Calculated properties

| crystal | symmetry | theory | result |
|---|---|---|---|
| C13H13BrCuN2O2 | #2 | r²SCAN+rVV10 shifted to the HSE06 gap | calculated onset energy in excess of the band gap Eg 0.24 eV; direct absorption onset at α = 10 μm⁻¹ 2.79 eV; direct-transition absorption coefficient α(589 nm) 0.00 per μm; ideal solar cell efficiency η (thickness L = 0.5 μm, direct absorption) 10.6 % |
| Fr4O5At | #79 | r²SCAN+rVV10 shifted to the HSE06 gap | calculated onset energy in excess of the band gap Eg 0.07 eV; direct absorption onset at α = 10 μm⁻¹ 1.75 eV; direct-transition absorption coefficient α(589 nm) 0.78 per μm; ideal solar cell efficiency η (thickness L = 0.5 μm, direct absorption) 19.9 % |
| AgPbICl2 | #11 | r²SCAN shifted to the HSE06 gap with spin–orbit coupling | calculated onset energy in excess of the band gap Eg 0.09 eV; direct absorption onset at α = 10 μm⁻¹ 3.48 eV; direct-transition absorption coefficient α(589 nm) 0.00 per μm; ideal solar cell efficiency η (thickness L = 0.5 μm, direct absorption) 10.8 % |
| Cs3AgCa2F9 | #12 | r²SCAN shifted to the HSE06 gap | calculated onset energy in excess of the band gap Eg 1.71 eV; direct absorption onset at α = 10 μm⁻¹ 4.87 eV; direct-transition absorption coefficient α(589 nm) 0.00 per μm; ideal solar cell efficiency η (thickness L = 0.5 μm, direct absorption) 0.9 % |
| Rb3Bi2PuS6 | #12 | r²SCAN+rVV10 shifted to the HSE06 gap | calculated onset energy in excess of the band gap Eg 0.86 eV; direct absorption onset at α = 10 μm⁻¹ 4.28 eV; direct-transition absorption coefficient α(589 nm) 0.00 per μm; ideal solar cell efficiency η (thickness L = 0.5 μm, direct absorption) 1.6 % |
| K2NaTlAs2 | Ibam | r²SCAN+rVV10 shifted to the HSE06 gap | calculated onset energy in excess of the band gap Eg 0.16 eV; direct absorption onset at α = 10 μm⁻¹ 1.67 eV; direct-transition absorption coefficient α(589 nm) 28 per μm; ideal solar cell efficiency η (thickness L = 0.5 μm, direct absorption) 27.7 % |
| CsLi2Sb | #59 | r²SCAN+rVV10 shifted to the HSE06 gap | calculated onset energy in excess of the band gap Eg 0.58 eV; direct absorption onset at α = 10 μm⁻¹ 2.44 eV; direct-transition absorption coefficient α(589 nm) 1.9 per μm; ideal solar cell efficiency η (thickness L = 0.5 μm, direct absorption) 17.4 % |
| CsRu(SO4)2 | R-3 | r²SCAN shifted to the HSE06 gap | calculated onset energy in excess of the band gap Eg 0.07 eV; direct absorption onset at α = 10 μm⁻¹ 4.23 eV; direct-transition absorption coefficient α(589 nm) 0.00 per μm; ideal solar cell efficiency η (thickness L = 0.5 μm, direct absorption) 4.0 % |
| K3BiPu2Te6 | #12 | r²SCAN+rVV10 shifted to the HSE06 gap | calculated onset energy in excess of the band gap Eg 0.06 eV; direct absorption onset at α = 10 μm⁻¹ 3.27 eV; direct-transition absorption coefficient α(589 nm) 0.36 per μm; ideal solar cell efficiency η (thickness L = 0.5 μm, direct absorption) 15.7 % |
| Rb2PaMoO6 | #139 | r²SCAN shifted to the HSE06 gap | calculated onset energy in excess of the band gap Eg 0.36 eV; direct absorption onset at α = 10 μm⁻¹ 2.66 eV; direct-transition absorption coefficient α(589 nm) 2.4 per μm; ideal solar cell efficiency η (thickness L = 0.5 μm, direct absorption) 15.5 % |
| Ba4GeI4 | #12 | r²SCAN+rVV10 shifted to the HSE06 gap | calculated onset energy in excess of the band gap Eg 0.08 eV; direct absorption onset at α = 10 μm⁻¹ 1.52 eV; direct-transition absorption coefficient α(589 nm) 14 per μm; ideal solar cell efficiency η (thickness L = 0.5 μm, direct absorption) 23.2 % |
| Li5NiCl8 | Cmmm | r²SCAN+U shifted to the HSE06 gap | calculated onset energy in excess of the band gap Eg 0.38 eV; direct absorption onset at α = 10 μm⁻¹ 1.82 eV; direct-transition absorption coefficient α(589 nm) 18 per μm; ideal solar cell efficiency η (thickness L = 0.5 μm, direct absorption) 25.7 % |
| Na3MnTi2Te6 | #12 | r²SCAN+rVV10 shifted to the HSE06 gap | calculated onset energy in excess of the band gap Eg 0.09 eV; direct absorption onset at α = 10 μm⁻¹ 1.03 eV; direct-transition absorption coefficient α(589 nm) 20 per μm; ideal solar cell efficiency η (thickness L = 0.5 μm, direct absorption) 18.3 % |
| Na2PuSe3 | C2/m | r²SCAN+rVV10 shifted to the HSE06 gap | calculated onset energy in excess of the band gap Eg 0.19 eV; direct absorption onset at α = 10 μm⁻¹ 1.74 eV; direct-transition absorption coefficient α(589 nm) 15 per μm; ideal solar cell efficiency η (thickness L = 0.5 μm, direct absorption) 27.2 % |
| RaPb4Se5 | #71 | r²SCAN shifted to the HSE06 gap with spin–orbit coupling | calculated onset energy in excess of the band gap Eg 0.14 eV; direct absorption onset at α = 10 μm⁻¹ 1.61 eV; direct-transition absorption coefficient α(589 nm) 36 per μm; ideal solar cell efficiency η (thickness L = 0.5 μm, direct absorption) 24.2 % |
| CsCu(SO4)2 | C2/m | r²SCAN shifted to the HSE06 gap | calculated onset energy in excess of the band gap Eg 0.14 eV; direct absorption onset at α = 10 μm⁻¹ 2.09 eV; ideal solar cell efficiency η (thickness L = 0.5 μm, direct absorption) 21.8 % |
| Rb2AgSb | Cmcm | r²SCAN+rVV10 shifted to the HSE06 gap | calculated onset energy in excess of the band gap Eg 0.51 eV; direct absorption onset at α = 10 μm⁻¹ 2.44 eV; direct-transition absorption coefficient α(589 nm) 0.50 per μm; ideal solar cell efficiency η (thickness L = 0.5 μm, direct absorption) 16.5 % |
| Ba4GeAs4 | #137 | r²SCAN+rVV10 shifted to the HSE06 gap | calculated onset energy in excess of the band gap Eg 0.46 eV; direct absorption onset at α = 10 μm⁻¹ 1.71 eV; direct-transition absorption coefficient α(589 nm) 18 per μm; ideal solar cell efficiency η (thickness L = 0.5 μm, direct absorption) 18.0 % |
| Y2S3 (yttrium sulfide) | #12 | r²SCAN+rVV10 shifted to the HSE06 gap | calculated onset energy in excess of the band gap Eg 0.77 eV; direct absorption onset at α = 10 μm⁻¹ 3.47 eV; direct-transition absorption coefficient α(589 nm) 0.00 per μm; ideal solar cell efficiency η (thickness L = 0.5 μm, direct absorption) 2.0 % |
| YIn2CrS6 | #146 | r²SCAN shifted to the HSE06 gap | calculated onset energy in excess of the band gap Eg 0.04 eV; direct absorption onset at α = 10 μm⁻¹ 2.77 eV; direct-transition absorption coefficient α(589 nm) 0.00 per μm; ideal solar cell efficiency η (thickness L = 0.5 μm, direct absorption) 9.4 % |
| Ca5Bi3F | I4/mcm | r²SCAN+rVV10 shifted to the HSE06 gap | calculated onset energy in excess of the band gap Eg 0.38 eV; direct absorption onset at α = 10 μm⁻¹ 1.63 eV; direct-transition absorption coefficient α(589 nm) 26 per μm; ideal solar cell efficiency η (thickness L = 0.5 μm, direct absorption) 9.6 % |
| Ca2CuO3 (dicalcium cuprate) | #71 | r²SCAN shifted to the HSE06 gap | calculated onset energy in excess of the band gap Eg 0.38 eV; direct absorption onset at α = 10 μm⁻¹ 3.68 eV; direct-transition absorption coefficient α(589 nm) 0.00 per μm; ideal solar cell efficiency η (thickness L = 0.5 μm, direct absorption) 0.6 % |
| Hg2O2HBr | Cmmm | r²SCAN shifted to the HSE06 gap | calculated onset energy in excess of the band gap Eg 0.40 eV; direct absorption onset at α = 10 μm⁻¹ 3.73 eV; direct-transition absorption coefficient α(589 nm) 0.00 per μm; ideal solar cell efficiency η (thickness L = 0.5 μm, direct absorption) 8.5 % |
| Tl2Ag2ThS4 | #12 | r²SCAN+rVV10 shifted to the HSE06 gap | calculated onset energy in excess of the band gap Eg 0.32 eV; direct absorption onset at α = 10 μm⁻¹ 3.13 eV; direct-transition absorption coefficient α(589 nm) 0.00 per μm; ideal solar cell efficiency η (thickness L = 0.5 μm, direct absorption) 14.0 % |
| Sr4P2IBr | R-3m | r²SCAN+rVV10 shifted to the HSE06 gap | calculated onset energy in excess of the band gap Eg 0.14 eV; direct absorption onset at α = 10 μm⁻¹ 2.76 eV; direct-transition absorption coefficient α(589 nm) 0.00 per μm; ideal solar cell efficiency η (thickness L = 0.5 μm, direct absorption) 13.6 % |
| SrYCuS3 | #63 | r²SCAN shifted to the HSE06 gap | calculated onset energy in excess of the band gap Eg 0.67 eV; direct absorption onset at α = 10 μm⁻¹ 3.98 eV; direct-transition absorption coefficient α(589 nm) 0.00 per μm; ideal solar cell efficiency η (thickness L = 0.5 μm, direct absorption) 4.8 % |
| YAsTe | Pnma | r²SCAN+rVV10 shifted to the HSE06 gap | calculated onset energy in excess of the band gap Eg 0.06 eV; direct-transition absorption coefficient α(589 nm) 31 per μm; ideal solar cell efficiency η (thickness L = 0.5 μm, direct absorption) 17.1 % |
| Ca3Y3AgS8 | #166 | r²SCAN shifted to the HSE06 gap | calculated onset energy in excess of the band gap Eg 1.71 eV; direct absorption onset at α = 10 μm⁻¹ 3.36 eV; direct-transition absorption coefficient α(589 nm) 0.49 per μm; ideal solar cell efficiency η (thickness L = 0.5 μm, direct absorption) 9.9 % |
| Ba4CaMo3O12 | #71 | r²SCAN+U shifted to the HSE06 gap | calculated onset energy in excess of the band gap Eg 0.71 eV; direct absorption onset at α = 10 μm⁻¹ 1.70 eV; direct-transition absorption coefficient α(589 nm) 22 per μm; ideal solar cell efficiency η (thickness L = 0.5 μm, direct absorption) 15.6 % |
| Ag2GaAlO4 | I-4 | r²SCAN shifted to the HSE06 gap | calculated onset energy in excess of the band gap Eg 0.31 eV; direct absorption onset at α = 10 μm⁻¹ 4.76 eV; direct-transition absorption coefficient α(589 nm) 0.00 per μm; ideal solar cell efficiency η (thickness L = 0.5 μm, direct absorption) 13.1 % |
| Ba2Ca2BiPO | #107 | r²SCAN+rVV10 shifted to the HSE06 gap | calculated onset energy in excess of the band gap Eg 0.02 eV; direct absorption onset at α = 10 μm⁻¹ 2.56 eV; direct-transition absorption coefficient α(589 nm) 6.7 per μm; ideal solar cell efficiency η (thickness L = 0.5 μm, direct absorption) 27.2 % |
| Cs2HgPtCl6 | #139 | r²SCAN+rVV10 shifted to the HSE06 gap | calculated onset energy in excess of the band gap Eg 0.08 eV; direct absorption onset at α = 10 μm⁻¹ 2.53 eV; direct-transition absorption coefficient α(589 nm) 0.00 per μm; ideal solar cell efficiency η (thickness L = 0.5 μm, direct absorption) 12.5 % |